Calculated properties

Calculations on tetragonal lanthanum manganese palladium phosphide (La2MnPd3P4) in P-4m2, tetragonal with DFT (r2SCAN) yield an ω_p of 2.55 eV, a root-mean-square Fermi velocity of 3.76 ×10⁵ m/s, a product of resistivity and mean free path of 32.7 ×10⁻¹⁶ Ω m², a lowest plasma frequency ω_p of 1.79 eV, a maximum Drude plasma frequency of 2.85 eV and a ρλ product along the best axis of 27.8 ×10⁻¹⁶ Ω m².

With DFT (r2SCAN), we obtain for tetragonal Ti4AgAu intermetallic in P4/mmm, tetragonal an ω_p of 3.74 eV, a root-mean-square Fermi velocity of 4.64 ×10⁵ m/s, a product of resistivity and mean free path of 17.3 ×10⁻¹⁶ Ω m², a lowest plasma frequency ω_p of 3.68 eV, a maximum Drude plasma frequency of 3.84 eV and a ρλ product along the best axis of 15.2 ×10⁻¹⁶ Ω m².

Calculations on triclinic lithium indium niobium chloride (LiInNb3Cl9) in P-1, triclinic with DFT (r2SCAN) yield an absolute value of the nuclear quadrupole coupling constant of indium of 55.1 MHz and a highest pure quadrupole resonance frequency of indium of 9.07 MHz.

Calculations on Nb2V3Ru in R-3m with DFT (r2SCAN) yield a cell volume per atom of 15.2 A^3/atom.

With r²SCAN with HSE06 band edges, we obtain for a nitrogen-on-boron antisite in cubic BN in F-43m, cubic a 0–0 transition energy for hole capture starting from charge state 0 of 3.05 eV, a relaxation energy E_rel (hole capture, initial charge 0) of 0.99 eV, an average vibrational quantum for hole capture by a center of charge 0 of 96 meV, a lower bound to the Huang-Rhys S factor for hole capture at a centre in charge state 0 of 10.2, a classical barrier for nonradiative hole capture in charge state 0 of 1.08 eV and a luminescence band maximum for radiative capture of a hole by the defect with charge 0 of 2.07 eV.

Calculations on P31c Ge3N4(10-10) on F-43m GaAs(110) with r²SCAN+rVV10 with HSE06 band edges yield a valence band offset E_v(film) − E_v(substrate) of -0.89 eV and a conduction band offset E_c(film) − E_c(substrate) of 1.62 eV.

Calculations on orthorhombic aluminum vanadium fluoride (AlVF5) in Immm, orthorhombic with r²SCAN+U yield a local magnetic moment on V of 2.25 Bohr magnetons.

With r²SCAN+rVV10, we obtain for monoclinic cesium dysprosium uranium sulfide (Cs3Dy2US6) in C2/m, monoclinic a heat of formation of -2.03 eV/atom.